Within r2SCAN+U and HSE06, Ga2V4O9 (space group C2/c) is found to have a static dielectric constant κ of 16.4.

Within r2SCAN + SOC, conduction electrons in potassium titanium fluoride K2TiF6 (space group P-3m1) (remark: The electrons are so heavy that they may hop rather than move in bands, which the calculation assumes) is found to have a Seebeck coefficient (1e+18 cm⁻³ doping, 600 K) of -914 uV/K, a Seebeck coefficient (1e+19 cm⁻³ doping, 600 K) of -716 uV/K, a Seebeck coefficient (1e+20 cm⁻³ doping, 600 K) of -518 uV/K and a Seebeck coefficient (1e+21 cm⁻³ doping, 600 K) of -318 uV/K.

Within r2SCAN+U, InMoO3 (space group R3c) (temperature: 300) (remark: without scattering by spins) is found to have a phonon thermal conductivity κph in the direction where it is highest, from the Boltzmann equation with r2SCAN+U at 300 K of 19.24 W/m-K, an average lattice thermal conductivity of the isotopically pure crystal at 300 K (BTE, r2SCAN+U) of 19.53 W/m-K, a κL along a at 300 K (BTE, r2SCAN+U) of 19.20 W/m-K, a lattice thermal conductivity along the b axis at 300 K (BTE, r2SCAN+U) of 19.20 W/m-K and a c-axis lattice thermal conductivity at 300 K from the Boltzmann transport equation with r2SCAN+U of 19.24 W/m-K.

LiHoPtSn intermetallic (space group F-43m) was studied in DFT (r2SCAN), where its Sn 5p electron count per atom (filled states) equals 3.2 and its band center ε_5p − E_VBM of occupied Sn states equals -2.94 eV.

Within DFT-PBEsol, the (010) surface of CoPt3Ni2 (space group C2/m) (8.0 Å film) is found to have a surface formation energy of 2.47 J/m^2.

Within r2SCAN+U, the zinc cobalt oxide Zn2Co3O8 (space group P-1) is found to have a K/G of 3.36, a longitudinal wave velocity of 6.40 km/s, a vt of 2.95 km/s, a vm of 3.33 km/s, a Debye temperature (ΘD) of 463 K and a minimum lattice thermal conductivity of 1.5 W/m-K.

MgZrTi intermetallic (space group Cmcm) was studied in DFT (r2SCAN), where its magnetization M equals 0.00 Bohr magnetons per atom.

Within hybrid DFT (HSE06), a (10-13) slab of InGeTe3 (space group P-31m) (Te termination above Te, half a layer of Ge, Te, In, Te and Te, from the bulk band edges) is found to have a valence band maximum below the vacuum level of 5.60 eV.

TlMnH2Cl8 (space group C2/m) was studied in r2SCAN+U+rVV10, where its atomic volume equals 22.9 A^3/atom.

Neutral V_Ta in zirconium tantalum nitride Zr4TaN4 (space group I4/m) (Ta-rich) was studied in DFT (r2SCAN), where its unrelaxed defect formation energy equals 3.15 eV and its total moment difference (final − initial) equals 0.0 μB.

full-Heusler Co2CrAl was studied in DFT (r2SCAN), where its largest atomic magnetic moment equals 1.53 μB, its μ_0M_s equals 0.77 T, its magnitude of the spin polarisation of the Fermi-level density of states equals 97 % and its energy of the lowest non-ferromagnetic order relative to the ferromagnetic state equals 33 meV per magnetic atom. In the lab, it shows a saturation moment per atom of 0.388 μB (at 4.2 or 5 K).

Within HSE06+D3, CuMgAuSiTe4 (space group I-4) is found to have a magnetization M of 0.00 Bohr magnetons per atom.

BaAg2TiF8 (space group P2/m) was studied in DFT-PBEsol (remark: doubtful), where its directional harmonic mean hole mass ⟨1/mh*⟩⁻¹ equals 5.390 m_0.

SrHg2 intermetallic (space group Imma) was studied in DFT (r2SCAN), where its spectral reflectance R(λ) at 450 nm equals 50 %, its spectral reflectance R(λ) at 550 nm equals 50 %, its spectral reflectance R(λ) at 633 nm equals 64 % and its spectral reflectance R(λ) at 650 nm equals 64 %.

Within r2SCAN with HSE06 band edges, P_Si in 15R-SiC (space group R3m) (site 3a at 0 0 0.27, in the growth that favours it most) is found to have a formation energy E_f of the defect with charge +1 for a Fermi level at the top of the valence band of -1.41 eV and a formation energy E_f of the defect with charge 0 for a Fermi level at the top of the valence band of 1.39 eV.

P substituting for S (next to 6 Ca) in Ca2MgS3 (space group P-3m1) (1 in 12) was studied in DFT (r2SCAN) (remark: doubtful), where its maximum atom-resolved spin moment equals 0.559 μB.